{"formula": "monoclinic magnesium chlorite", "sg": "P2₁/c", "xc": "derived from perturbation theory for the dielectric response (r²SCAN)", "birefringence within the layers": 0.227}
{"formula": "tetragonal FeBiTlO₃Cl", "sg": "P4/nmm", "xc": "r²SCAN+U+rVV10", "net moment [μB/atom]": 0.0}
{"formula": "tetragonal lithium aluminum telluride", "sg": "I4̄2d", "xc": "GLLB-SC", "theoretical smallest direct gap [eV]": 3.949}
{"formula": "MnNiGa", "sg": "P-62m", "xc": "DFT (r2SCAN)", "density [g/cm³]": 7.61, "energy above competing phases [meV/atom]": 82, "cohesive energy [eV/atom]": 3.86, "states at Fermi level [per eV per atom]": 0.43}